DFT results

formula	space group	theory	result
Ca3ZrNb2N6 (calcium zirconium niobium nitride)	C2/m, #12	r²SCAN	bare conduction-electron plasma energy Ep 4.16 eV; minimum principal-axis bare plasma energy ħω_p,min 3.55 eV; lowest plasmon energy 13.77 eV; solar energy absorption of an opaque layer 59 %; daylight transmittance of a 10 nm film 70 %; spectral extent of optical hyperbolicity 0.00 eV
intermetallic LaHg2	P6/mmm, #191	r²SCAN	bare conduction-electron plasma energy Ep 4.72 eV; minimum principal-axis bare plasma energy ħω_p,min 4.04 eV; lowest plasmon energy 6.77 eV; plasmonic figure of merit −ε′/ε″ at 633 nm 0.65; solar energy absorption of an opaque layer 39 %; daylight transmittance of a 10 nm film 32 %
EuAu2Si2 (europium gold silicide)	I4/mmm, #139	r²SCAN	bare conduction-electron plasma energy Ep 4.33 eV; minimum principal-axis bare plasma energy ħω_p,min 4.04 eV; lowest plasmon energy 14.88 eV; solar energy absorption of an opaque layer 43 %; daylight transmittance of a 10 nm film 31 %; spectral extent of optical hyperbolicity 0.00 eV
MgPtTe	F-43m	r²SCAN	bare conduction-electron plasma energy Ep 2.49 eV; lowest plasmon energy 15.90 eV; solar energy absorption of an opaque layer 64 %; daylight transmittance of a 10 nm film 41 %; absorptive part ε2 of the interband dielectric function averaged from 800 to 2500 nm 8.7
intermetallic MnRu	Pm-3m, #221	r²SCAN	bare conduction-electron plasma energy Ep 6.28 eV; lowest plasmon energy 9.59 eV; solar energy absorption of an opaque layer 38 %; daylight transmittance of a 10 nm film 19 %; absorptive part ε2 of the interband dielectric function averaged from 800 to 2500 nm 32
DyGa3	R-3m	r²SCAN	bare conduction-electron plasma energy Ep 3.82 eV; minimum principal-axis bare plasma energy ħω_p,min 3.47 eV; lowest plasmon energy 14.39 eV; plasmonic figure of merit −ε′/ε″ at 633 nm 0.36; solar energy absorption of an opaque layer 31 %; daylight transmittance of a 10 nm film 13 %
YTaFe	P4/nmm	r²SCAN	bare conduction-electron plasma energy Ep 3.60 eV; minimum principal-axis bare plasma energy ħω_p,min 1.93 eV; lowest plasmon energy 14.97 eV; solar energy absorption of an opaque layer 46 %; daylight transmittance of a 10 nm film 22 %; spectral extent of optical hyperbolicity 0.02 eV
Sr3Au4As2	C2/m	r2SCAN+rVV10	bare conduction-electron plasma energy Ep 3.55 eV; minimum principal-axis bare plasma energy ħω_p,min 0.63 eV; lowest plasmon energy 12.12 eV; solar energy absorption of an opaque layer 56 %; daylight transmittance of a 10 nm film 28 %; spectral extent of optical hyperbolicity 0.71 eV
Pd8Ga2Sn	C2/m	r²SCAN	bare conduction-electron plasma energy Ep 5.24 eV; minimum principal-axis bare plasma energy ħω_p,min 4.90 eV; plasmonic figure of merit −ε′/ε″ at 633 nm 0.40; solar energy absorption of an opaque layer 35 %; daylight transmittance of a 10 nm film 29 %; spectral extent of optical hyperbolicity 0.00 eV
intermetallic TaNbCo	Fmmm, #69	r²SCAN	bare conduction-electron plasma energy Ep 3.55 eV; minimum principal-axis bare plasma energy ħω_p,min 3.40 eV; lowest plasmon energy 20.62 eV; plasmonic figure of merit −ε′/ε″ at 633 nm 0.10; solar energy absorption of an opaque layer 36 %; daylight transmittance of a 10 nm film 16 %
Co3ZnIn2	P4/mmm	r²SCAN	bare conduction-electron plasma energy Ep 3.10 eV; lowest plasmon energy 13.04 eV; solar energy absorption of an opaque layer 47 %; daylight transmittance of a 10 nm film 24 %; absorptive part ε2 of the interband dielectric function averaged from 800 to 2500 nm 26
ZnGa4Al	C2/c	r²SCAN	bare conduction-electron plasma energy Ep 9.18 eV; minimum principal-axis bare plasma energy ħω_p,min 8.47 eV; lowest plasmon energy 13.85 eV; plasmonic figure of merit −ε′/ε″ at 633 nm 1.8; solar energy absorption of an opaque layer 12 %; daylight transmittance of a 10 nm film 9 %
Al3Ir2NiZr2Sc	Amm2, #38	r²SCAN	bare conduction-electron plasma energy Ep 3.99 eV; minimum principal-axis bare plasma energy ħω_p,min 2.41 eV; lowest plasmon energy 16.46 eV; solar energy absorption of an opaque layer 42 %; daylight transmittance of a 10 nm film 18 %; spectral extent of optical hyperbolicity 0.00 eV
intermetallic Ba2CaIn2Bi4	C2/m, #12	r2SCAN+rVV10	bare conduction-electron plasma energy Ep 3.10 eV; minimum principal-axis bare plasma energy ħω_p,min 0.86 eV; lowest plasmon energy 10.78 eV; solar energy absorption of an opaque layer 55 %; daylight transmittance of a 10 nm film 29 %; spectral extent of optical hyperbolicity 0.43 eV
intermetallic PdPt3	Cmmm, #65	r²SCAN	bare conduction-electron plasma energy Ep 7.68 eV; minimum principal-axis bare plasma energy ħω_p,min 7.49 eV; plasmonic figure of merit −ε′/ε″ at 633 nm 1.2; solar energy absorption of an opaque layer 19 %; daylight transmittance of a 10 nm film 18 %; spectral extent of optical hyperbolicity 0.00 eV
La3Rh2PdIn3	P-62m	r²SCAN	bare conduction-electron plasma energy Ep 3.32 eV; minimum principal-axis bare plasma energy ħω_p,min 2.56 eV; lowest plasmon energy 11.99 eV; plasmonic figure of merit −ε′/ε″ at 633 nm 0.03; solar energy absorption of an opaque layer 43 %; daylight transmittance of a 10 nm film 26 %
Sr2YRh4Sb3 (strontium yttrium rhodium antimonide)	P-4m2, #115	r²SCAN	bare conduction-electron plasma energy Ep 2.63 eV; minimum principal-axis bare plasma energy ħω_p,min 2.58 eV; lowest plasmon energy 13.78 eV; solar energy absorption of an opaque layer 51 %; daylight transmittance of a 10 nm film 35 %; spectral extent of optical hyperbolicity 0.00 eV
AgIn	Pmmn	r²SCAN	bare conduction-electron plasma energy Ep 7.21 eV; minimum principal-axis bare plasma energy ħω_p,min 6.34 eV; lowest plasmon energy 9.78 eV; plasmonic figure of merit −ε′/ε″ at 633 nm 1.2; solar energy absorption of an opaque layer 19 %; daylight transmittance of a 10 nm film 18 %
La2PtTe (lanthanum platinum telluride)	P63/mmc, #194	r2SCAN+rVV10	bare conduction-electron plasma energy Ep 1.55 eV; minimum principal-axis bare plasma energy ħω_p,min 1.02 eV; lowest plasmon energy 12.52 eV; solar energy absorption of an opaque layer 58 %; daylight transmittance of a 10 nm film 59 %; spectral extent of optical hyperbolicity 0.12 eV
CaNb3S6 (calcium niobium sulfide)	P6322, #182	r²SCAN	bare conduction-electron plasma energy Ep 2.12 eV; minimum principal-axis bare plasma energy ħω_p,min 0.93 eV; lowest plasmon energy 0.77 eV; onset of interband transitions 1.96 eV; width Δ(ħω) of the transparency band above the plasmon 1.19 eV; solar energy absorption of an opaque layer 70 %
Y2Rh5AlB2	P4/mbm	r²SCAN	bare conduction-electron plasma energy Ep 3.03 eV; minimum principal-axis bare plasma energy ħω_p,min 2.46 eV; lowest plasmon energy 13.30 eV; solar energy absorption of an opaque layer 48 %; daylight transmittance of a 10 nm film 26 %; spectral extent of optical hyperbolicity 0.00 eV
Y4Se3S	Cmmm, #65	r²SCAN	bare conduction-electron plasma energy Ep 3.71 eV; minimum principal-axis bare plasma energy ħω_p,min 2.95 eV; lowest plasmon energy 2.84 eV; width Δ(ħω) of the transparency band above the plasmon 0.00 eV; plasmonic figure of merit −ε′/ε″ at 633 nm 1.2; solar energy absorption of an opaque layer 37 %
intermetallic Ta2WCo9	P4/mmm, #123	r²SCAN	bare conduction-electron plasma energy Ep 3.48 eV; minimum principal-axis bare plasma energy ħω_p,min 3.21 eV; lowest plasmon energy 10.71 eV; solar energy absorption of an opaque layer 38 %; daylight transmittance of a 10 nm film 8 %; spectral extent of optical hyperbolicity 0.00 eV
intermetallic SrCaIr2	Amm2, #38	r²SCAN	bare conduction-electron plasma energy Ep 3.43 eV; minimum principal-axis bare plasma energy ħω_p,min 2.84 eV; lowest plasmon energy 9.82 eV; solar energy absorption of an opaque layer 59 %; daylight transmittance of a 10 nm film 32 %; spectral extent of optical hyperbolicity 0.00 eV